{"compound": "BaNi2Ge2", "space_group": "Pnma", "method": "DFT-r2SCAN", "C44 [GPa]": 25.0, "C55 [GPa]": 31.2, "C66 [GPa]": 33.6}